With r²SCAN, we obtain for Ti8CuC4 (C2/m) a Re εr at 633 nm wavelength of 0.23 and an imaginary part of the dielectric function at 633 nm of 13.
Calculations on La4ZnGa3 (I4/mmm) with r²SCAN yield a Re εr at 633 nm wavelength of -1.7 and an imaginary part of the dielectric function at 633 nm of 23.